Computed values

crystal & space group & theory & result \\
\hline
CuAu-ordered Ga$_2$AsSb & - & PBE+D3 & unit cell volume 106.1 Å³; number of atoms in the cell 4; volume per atom 26.53 Å³ \\
monoclinic Mg$_2$NbN$_3$ & C2/c, No. 15 & MS2 & unit cell volume 292.1 Å³; number of atoms in the cell 24 \\
rhombohedral AuGaO$_2$ & R$\bar{3}$m, No. 166 & DFT (r2SCAN) & unit cell volume (hexagonal axes) 144.4 Å³; number of atoms in the cell 12; volume per atom 12.03 Å³ \\
BiCdO2Cl & P21/m & DFT (PBEsol) & unit cell volume (10 atoms) 187.4 Å³ \\
rhombohedral Sn$_3$Ge$_3$N$_8$ & R$\bar{3}$m, No. 166 & r²SCAN+D3(BJ)-ATM & unit cell volume (hexagonal axes) 480.7 Å³; number of formula units Z 3 \\
chalcopyrite zinc tin arsenide & I$\bar{4}$2d, No. 122 & DFT (PBE) & unit cell volume (Z = 4) 420.5 Å³; volume per atom 26.28 Å³ \\
trigonal Y$_3$PtZn$_2$ & P$\bar{3}$m1, No. 164 & optB86b-vdW & unit cell volume 129.8 Å³; number of atoms in the cell 6; volume per atom 21.63 Å³ \\
BaZnTe2O7 & Ama2 & DFT (r2SCAN) & unit cell volume (44 atoms) 627.1 Å³ \\
orthorhombic SiC (silicon carbide) & Imm2, No. 44 & PET-OMAD-S (machine-learned potential) & unit cell volume 127.5 Å³; number of atoms in the cell 12; volume per atom 10.62 Å³ \\
tetragonal Cd$_3$Hg$_2$SeTe$_4$ & I$\bar{4}$m2, No. 119 & DFT (r2SCAN) & unit cell volume 682.5 Å³; number of atoms in the cell 20 \\
La2Ag4TlCd & P4/mmm & optB88-vdW & unit cell volume (Z = 1) 189.5 Å³ \\
orthorhombic BAl$_3$PSbAs$_2$ & Amm2, No. 38 & PET-OMat-S (machine-learned potential) & unit cell volume (16 atoms) 347.7 Å³ \\